Calculated properties

crystal; symmetry; theory; result
Zn2Ge3O8; P4332; r²SCAN; "centroid of the Zn-projected phonon DOS 194 cm⁻¹; centroid of the Ge-projected phonon DOS 284 cm⁻¹; centroid of the O-projected phonon DOS 509 cm⁻¹"
Ca₃IrO₆; R3̄; r²SCAN; "centroid of the Ca-projected phonon DOS 231 cm⁻¹; centroid of the Ir-projected phonon DOS 198 cm⁻¹; centroid of the O-projected phonon DOS 421 cm⁻¹"
SrCa₂S₃; Immm; r²SCAN; "centroid of the Sr-projected phonon DOS 131 cm⁻¹; centroid of the Ca-projected phonon DOS 176 cm⁻¹; centroid of the S-projected phonon DOS 209 cm⁻¹"
La2MgSiO6; R-3; r²SCAN; "centroid of the La-projected phonon DOS 135 cm⁻¹; centroid of the Mg-projected phonon DOS 377 cm⁻¹; centroid of the Si-projected phonon DOS 492 cm⁻¹; centroid of the O-projected phonon DOS 442 cm⁻¹"
ZnNiPt2O6; Cmmm; r2SCAN+U; "centroid of the Zn-projected phonon DOS 151 cm⁻¹; centroid of the Ni-projected phonon DOS 294 cm⁻¹; centroid of the Pt-projected phonon DOS 207 cm⁻¹; centroid of the O-projected phonon DOS 530 cm⁻¹"
ZnCrIrO₆; P4₂nm; r²SCAN; "average phonon wavenumber 376 cm⁻¹; Debye temperature from the first moment of the phonon density of states 721 K; largest gap in the vibrational density of states (VDOS) 22 cm⁻¹; zero-point energy 69.9 meV/atom; mass-specific isochoric heat capacity at 298 K 0.415 J g⁻¹ K⁻¹"
Ga₂Al₂GeO₈; C2/m; r²SCAN; "centroid of the Ga-projected phonon DOS 238 cm⁻¹; centroid of the Al-projected phonon DOS 481 cm⁻¹; centroid of the Ge-projected phonon DOS 281 cm⁻¹; centroid of the O-projected phonon DOS 510 cm⁻¹"
Ba4Bi2O; I4mm; r2SCAN+rVV10; "centroid of the Ba-projected phonon DOS 77 cm⁻¹; centroid of the Bi-projected phonon DOS 63 cm⁻¹; centroid of the O-projected phonon DOS 246 cm⁻¹"
HgZn₂Te₃; Cc; r2SCAN+rVV10; "centroid of the Hg-projected phonon DOS 62 cm⁻¹; centroid of the Zn-projected phonon DOS 137 cm⁻¹; centroid of the Te-projected phonon DOS 115 cm⁻¹"
Ni2FeRhO6; R3; r2SCAN+U; "centroid of the Ni-projected phonon DOS 245 cm⁻¹; centroid of the Fe-projected phonon DOS 232 cm⁻¹; centroid of the Rh-projected phonon DOS 260 cm⁻¹; centroid of the O-projected phonon DOS 439 cm⁻¹"
B2 ScCd; Pm-3m; r²SCAN; "centroid of the Sc-projected phonon DOS 172 cm⁻¹; centroid of the Cd-projected phonon DOS 88 cm⁻¹"
RhSnS; P2₁/c; r²SCAN; "centroid of the Rh-projected phonon DOS 183 cm⁻¹; centroid of the Sn-projected phonon DOS 138 cm⁻¹; centroid of the S-projected phonon DOS 292 cm⁻¹"